crystal; space group; case; method; result
tetragonal NbTaZrN; P4mm; 1 + 1 superlattice; PBEsol+DMFT; electronic specific heat coefficient C_el/T 5.636 mJ/(mol K²)
Ti4CoBi2; I4/mcm; -; DFT-r2SCAN; "vib. entropy (50 K) 28.0 J/(mol K); vib. entropy (100 K) 86.8 J/(mol K); vib. entropy (200 K) 182.0 J/(mol K); vib. entropy (298 K) 246.4 J/(mol K); vib. entropy (600 K) 364.7 J/(mol K); vib. entropy (1000 K) 452.9 J/(mol K)"
Y2Ni2Ga; Immm; -; PBEsol+DMFT; electronic specific heat coefficient C_el/T 8.305 mJ/(mol K²)
tetragonal Ba3GeO5; P4/ncc; -; DFT-r2SCAN; "constant-volume heat capacity at 50 K 61.2 J/(mol K); constant-volume heat capacity at 100 K 116.1 J/(mol K); constant-volume heat capacity at 200 K 166.5 J/(mol K); constant-volume heat capacity at 298 K 189.9 J/(mol K); constant-volume heat capacity at 600 K 213.3 J/(mol K); constant-volume heat capacity at 1000 K 220.5 J/(mol K)"
orthorhombic PtRh2; Immm; -; DFT-r2SCAN; "energy above the ground-state hull 2 meV per atom; atomization energy per atom 5.54 eV atom⁻¹; N(E_F) 1.52 per eV per atom; bare linear specific-heat coefficient γ_b 10.77 mJ/(mol K²); mass density 15.59 g/cm3; ΔE_f with SOC -0.027 eV atom⁻¹"
tetragonal AlNaSe2; I4/mcm; -; DFT-r2SCAN; "vib. entropy (50 K) 22.0 J/(mol K); vib. entropy (100 K) 57.2 J/(mol K); vib. entropy (200 K) 109.6 J/(mol K); vib. entropy (298 K) 145.6 J/(mol K); vib. entropy (600 K) 212.4 J/(mol K); vib. entropy (1000 K) 262.8 J/(mol K)"
hexagonal Ag3BaSe3; P63/m; -; r²SCAN+rVV10; "energy above the ground-state hull 128 meV per atom; atomization energy per atom 3.49 eV atom⁻¹; N(E_F) 0.60 per eV per atom; bare linear specific-heat coefficient γ_b 9.94 mJ/(mol K²); mass density 5.74 g/cm3"
MgP6N12H4; Cmce; -; DFT-r2SCAN; "constant-volume heat capacity at 50 K 16 J/(mol K); constant-volume heat capacity at 100 K 71 J/(mol K); constant-volume heat capacity at 200 K 189 J/(mol K); constant-volume heat capacity at 298 K 281 J/(mol K); constant-volume heat capacity at 600 K 432 J/(mol K); constant-volume heat capacity at 1000 K 501 J/(mol K)"